Calculated properties

Sn<sub>2</sub>Ag<sub>3</sub>Ge<sub>3</sub>P<sub>6</sub> [I-43m] by Boltzmann equation in the hybrid HSE06 → HSE06 average phonon linewidth-to-frequency ratio at 300 K 2.8 %